## C15H13FN2O3 (#2)
r²SCAN+rVV10 results
hole eff. mass (12° from bc-plane normal): 16 m0

## KSrSmBr6 (#163)
r²SCAN+rVV10 results
ab-plane hole mass: 10 m0
m*h,∥c: 1.2 m0

## PaIrS4 (#66)
r²SCAN results
m*h,∥c: 0.65 m0
hole effective mass along [100]: 0.86 m0
b-axis hole mass mh,b: 4.4 m0

## Rb2Cr2O(AsO4)2 (#62)
r²SCAN+U results
b-axis hole mass mh,b: 2.0 m0

## Ca6N3HCl2 (#164)
r²SCAN results
ab-plane hole mass: 4.5 m0

## Rb3Li2TiF9 (P-3m1)
r²SCAN results
ab-plane hole mass: 3.6 m0

## Ag10Si4O13 (#2)
r²SCAN results
valence-band hole effective mass at an angle of 3° to c: 3.5 m0
m* of holes at 11° from the a-axis: 12 m0
hole effective mass at 5° from the normal to the ac plane: 17 m0

## K3TaTe2S2 (#42)
r²SCAN+rVV10 results
b-axis hole mass mh,b: 0.51 m0
m*h,∥c: 0.76 m0
hole effective mass along [100]: 5.9 m0